Computed values

Formula & Space group & Functional & Elastic constant (C44) [GPa] & Elastic constant (C55) [GPa] & Elastic constant (C66) [GPa] \\
\hline
AlFeSc & Amm2 & r2SCAN meta-GGA & 78.9 & 55.0 & 56.3 \\